First-principles data

We ran a calculation of effective masses (r²SCAN on HSE06's structure, without spin-orbit coupling) on Se1 Te3 Zn4 (R3m) and found that its m*_DOS,e is 0.14 mₑ, its hole DOS mass is 1.29 mₑ, its average hole effective mass is 0.58 mₑ, its minimum interband spacing to the next-higher band over near-edge electron states is 1.17 eV, its lightest principal electron mass is 0.14 mₑ and its largest principal value of the conduction-band effective mass tensor is 0.16 mₑ.

When ZnSnAsP (I212121) is calculated with r²SCAN+rVV10, the m*_DOS,e is 0.07 mₑ, the hole DOS mass is 0.74 mₑ, the minimum interband spacing to the next-higher band over near-edge electron states is 0.60 eV, the lightest principal electron mass is 0.07 mₑ, the largest principal value of the conduction-band effective mass tensor is 0.07 mₑ and the energy separation between the CBM and the opposite-spin conduction band edge is 0.00 eV.